Simulation summary

SrIr2CuGa4 (No. 166) / r2SCAN meta-GGA / electrons per atom (filled shells, Ga 4p) 2.3 / band centre from the Fermi level (filled shells, Ga 4p) -3.77 eV
Ba7Sn3O2 (No. 65) / r2SCAN meta-GGA / electrons per atom (filled shells, Ba 5p) 5.9 / band centre from the Fermi level (filled shells, Ba 5p) -14.08 eV / electrons per atom (filled shells, Sn 5s) 1.7 / band centre from the Fermi level (filled shells, Sn 5s) -6.47 eV / electrons per atom (filled shells, Sn 5p) 3.9 / band centre from the Fermi level (filled shells, Sn 5p) -1.08 eV
LaScPd (No. 129) / r2SCAN meta-GGA / electrons per atom (filled shells, La 5d) 2.4 / band centre from the Fermi level (filled shells, La 5d) -1.28 eV / electrons per atom (filled shells, La 4f) 0.1 / band centre from the Fermi level (filled shells, La 4f) -1.81 eV / electrons per atom (filled shells, Sc 3d) 1.7 / band centre from the Fermi level (filled shells, Sc 3d) -1.64 eV
La2Rh5Zn2Bi (No. 127) / r2SCAN meta-GGA / electrons per atom (filled shells, Zn 3d) 9.9 / band centre from the Fermi level (filled shells, Zn 3d) -7.31 eV / electrons per atom (filled shells, Bi 6s) 1.7 / band centre from the Fermi level (filled shells, Bi 6s) -11.47 eV / electrons per atom (filled shells, Bi 6p) 3.3 / band centre from the Fermi level (filled shells, Bi 6p) -3.48 eV
CaMgPt2Ga4 (No. 38) / r2SCAN meta-GGA / electrons per atom (filled shells, Pt 5d) 9.1 / band centre from the Fermi level (filled shells, Pt 5d) -3.82 eV / electrons per atom (filled shells, Ga 4s) 1.2 / band centre from the Fermi level (filled shells, Ga 4s) -6.57 eV / electrons per atom (filled shells, Ga 4p) 2.4 / band centre from the Fermi level (filled shells, Ga 4p) -3.39 eV
lanthanum trifluoride (LaF3) (No. 194) / r2SCAN meta-GGA / electrons per atom (filled shells, La 5d) 0.9 / band centre from the valence band top (filled shells, La 5d) -2.45 eV / electrons per atom (filled shells, La 4f) 0.2 / band centre from the valence band top (filled shells, La 4f) -1.63 eV / electrons per atom (filled shells, F 2p) 5.5 / band centre from the valence band top (filled shells, F 2p) -1.59 eV
LaCuAl5 (P4/mmm) / r2SCAN meta-GGA / electrons per atom (filled shells, La 5d) 3.0 / band centre from the Fermi level (filled shells, La 5d) -2.69 eV / electrons per atom (filled shells, La 4f) 0.2 / band centre from the Fermi level (filled shells, La 4f) -1.32 eV / electrons per atom (filled shells, Cu 3d) 9.7 / band centre from the Fermi level (filled shells, Cu 3d) -4.36 eV
PbFePuO6 (No. 163) / r2SCAN+U / electrons per atom (filled shells, Pu 6d) 1.6 / band centre from the valence band top (filled shells, Pu 6d) -4.19 eV / electrons per atom (filled shells, Pu 5f) 4.7 / band centre from the valence band top (filled shells, Pu 5f) -2.51 eV / electrons per atom (filled shells, O 2p) 4.7 / band centre from the valence band top (filled shells, O 2p) -2.90 eV